First-principles data

With r2SCAN, we obtain for KBiFeSbO6 in R3 a highest magnetic moment on any atom of 3.90 Bohr magnetons, a magnetisation μ0M of 0.00 T and a magnetic energy difference ΔE = E_other − EFM (lowest-energy other order) of -49.7 meV per magnetic atom.